[hybrid DFT (HSE06)] Li3CrO4 [P212121]: electronic permittivity = 3.06, refractive index = 1.75, birefringence = 0.042, reflectance below the gap = 0.074, electronic polarisability = 8.28 Å³ per formula unit
[r2SCAN + spin-orbit coupling] Ba₂Ti₆O₁₁N₂ [No. 8], conduction-band electrons: Seebeck coefficient at 900 K (doping 1e+18 per cm³) = -781 μV/K, Seebeck coefficient at 900 K (doping 1e+19 per cm³) = -583 μV/K, Seebeck coefficient at 900 K (doping 1e+20 per cm³) = -385 μV/K, Seebeck coefficient at 900 K (doping 1e+21 per cm³) = -193 μV/K
[DFT (r2SCAN)] ScPb [P4/mmm]: density = 8.58 g/cm³, energy above competing phases = 97 meV/atom, cohesive energy = 3.85 eV/atom, states at Fermi level = 0.48 per eV per atom
[DFT (r2SCAN)] V₃Rh₂ [No. 139]: bulk modulus = 211 GPa
[DFT-PBEsol] TiPtAl [No. 194], neutral Ti vacancy defect, 36-atom cell: density of states within about 0.4 eV of the Fermi level = 0.704 states/eV per atom
[DFT (r2SCAN)] BiGaTeO₆ [No. 149], self-localized hole (remark: no self-trapped carrier was found): trapping energy = 0.00 eV
[r2SCAN + spin-orbit coupling] barium metaniobate [No. 51], hole carriers: Seebeck coefficient at 300 K (doping 1e+18 per cm³) = 724 μV/K, Seebeck coefficient at 300 K (doping 1e+19 per cm³) = 526 μV/K, Seebeck coefficient at 300 K (doping 1e+20 per cm³) = 331 μV/K, Seebeck coefficient at 300 K (doping 1e+21 per cm³) = 149 μV/K
[r2SCAN+rVV10] Tl₄Y₃ScS₈ [No. 166]: formation energy = -1.7 eV per atom
[DFT (r2SCAN)] YHOSe [No. 11]: lowest optical phonon at the zone centre (negative if imaginary) = 96.14 cm⁻¹
[DFT (r2SCAN)] Sc₃PdPt₂ [No. 164]: shear modulus = 43.0 GPa, Young's modulus = 117 GPa, Poisson ratio = 0.36, density = 9.85 g/cm³, hydrostatic bulk modulus = 140 GPa, universal anisotropy index = 0.20
[DFT (r2SCAN)] Cu2AuGa2 [C2/m]: width of hyperbolic range = 0.00 eV, mean interband ε2 from 800 to 2500 nm = 50
[r2SCAN+rVV10] Ti₂Co₂SiGe [No. 6], Pm order with 58% unlike pairs (remark: doubtful: it includes the strain energy of another functional's geometry): formation energy = -0.7 eV per atom
[DFT (r2SCAN)] Tl₂Ba₃PuO₉ [No. 164]: energy above hull = 32 meV/atom, cohesive energy = 4.87 eV/atom, density = 8.24 g/cm³, formation energy with spin-orbit coupling = -2.276 eV/atom
[Stillinger-Weber (force field)] CdHg3Se2STe [Cm]: bulk modulus = 52 GPa
[DFT (r2SCAN)] Ca2Pt3Al [R-3m]: field gradient Vzz (Ca) = 0.26 ×10²¹ V/m², field gradient's asymmetry (Ca) = 0.00, quadrupole coupling size (Ca) = 0.258 MHz, highest NQR line (Ca) = 0.055 MHz, field gradient Vzz (Al) = -2.34 ×10²¹ V/m², field gradient's asymmetry (Al) = 0.00
[r2SCAN+rVV10] Rb3Nd2TbTe6 [C2/m]: electrons per atom (filled shells, Te 5p) = 4.8, band centre from the valence band top (filled shells, Te 5p) = -1.55 eV
[r2SCAN+rVV10 with HSE06 band edges] Cr(110) on Na2O(111) (antifluorite structure): electron barrier = 2.42 eV
[DFT (r2SCAN)] CaY2Ge2 [P4/mbm]: colour CIELAB (L*) = 73, colour CIELAB (a*) = 3, colour CIELAB (b*) = 0.00, colour CIELAB (C*) = 3
[DFT (r2SCAN)] Mn₃Ga₄(112̄) surface [No. 12]: surface energy = 1.0 J/m²
[DFT (r2SCAN)] HoCo₃O₆ [No. 12]: formation energy = -2.0 eV per atom
[r2SCAN+U] Rb₄CoO₄ [No. 2]: energy above hull = 0.0 meV/atom, density = 4.09 g/cm³
[DFT (r2SCAN)] Sr₅VSb₄ [No. 146]: formation energy = -1.1 eV per atom
[r2SCAN + spin-orbit coupling] YCu₂ScO₂Se₂ [No. 99], conduction-band electrons (remark: The undoped crystal's own electrons and holes change the coefficient by 10 μV/K or more up to 10¹⁸ per cm³ at 900 K, and the second set's often at heavier doping and lower temperature too. Those values hang on the gap, and on giving electrons and holes the same relaxation time. r2SCAN usually makes a gap too narrow. HSE06 gives these bands a gap of 2.10 eV): Seebeck coefficient at 300 K (doping 1e+18 per cm³) = -577 μV/K, Seebeck coefficient at 300 K (doping 1e+19 per cm³) = -379 μV/K, Seebeck coefficient at 300 K (doping 1e+20 per cm³) = -185 μV/K, Seebeck coefficient at 300 K (doping 1e+21 per cm³) = -41 μV/K
[r2SCAN+rVV10 with HSE06 band edges] face-centered cubic Au (111) on tetragonal Sr₂ZnN₂ (001), lattice match 3 (remark: this method failed a lab check: a barrier's change between two metals on one substrate): electron barrier = 1.27 eV, hole barrier = 0.351 eV
[DFT (r2SCAN)] copper(II) metavanadate [No. 2]: volume = 12 Å³ per atom
[r2SCAN+rVV10] C₁₀H₈N₂O₆V₂Zn [No. 2]: elastic constant (C24) = 4.0 GPa, elastic constant (C25) = 4.9 GPa, elastic constant (C26) = -3.8 GPa, elastic constant (C34) = -1.0 GPa, elastic constant (C35) = 7.5 GPa, elastic constant (C36) = 4.7 GPa
[DFT (r2SCAN)] Cm2CF2 [P-3m1]: energy above hull = 0.0 meV/atom, cohesive energy = 5.80 eV/atom, density = 11.09 g/cm³, net moment = 0.00 μB per formula unit, formation energy with spin-orbit coupling = -2.388 eV/atom
[DFT (r2SCAN)] YCu₆Ga₆ [No. 12]: density of states within about 0.4 eV of the Fermi level = 0.238 states/eV per atom
[r2SCAN+U] SrCo(PO₄)₂ [No. 2]: hole mass (at 10° from the normal to the bc plane) = 4.2 m_e, hole mass (at 20° from the normal to the ac plane) = 12 m_e, hole mass (at 17° from c) = 20 m_e
[DFT (r2SCAN)] Ti₃VPt₁₂ [No. 123]: magnetisation = 0.090 T, spin polarisation at Fermi level = 35 %
[DFT (r2SCAN)] Sc7In8TiSe16 [C2/m], (100) surface: surface energy = 0.4 J/m²
[DFT (r2SCAN)] antifluorite K2O [Fm-3m]: rms displacement along one axis at 298 K (K) = 0.137 Å, rms displacement along one axis at 298 K (O) = 0.128 Å